DFT results

Calculations on MgTiF6 [Fm-3m] with r²SCAN with spin–orbit coupling yield a VB split-off energy of 0.033 eV, a valence-band spin-splitting energy of 0.00 meV, a spin-splitting coefficient αVB of 0.00 eV Å, a conduction-band split-off energy of 0.037 eV and a SOC-induced conduction-band spin splitting of 0.00 meV. With r²SCAN with spin–orbit coupling, we obtain for Zn2Sn2SbP3 [C2] a VB split-off energy of 0.24 eV, a valence-band spin-splitting energy of 13 meV, a spin-splitting coefficient αVB of 0.89 eV Å, a SOC-induced conduction-band spin splitting of 5 meV and a SOC-induced spin-splitting parameter α (conduction band) of 0.50 eV Å. Calculations on La6Al2GeS14 [No. 143] with r²SCAN with spin–orbit coupling yield a VB split-off energy of 0.14 eV, a valence-band spin-splitting energy of 0.00 meV and a SOC-induced conduction-band spin splitting of 3 meV.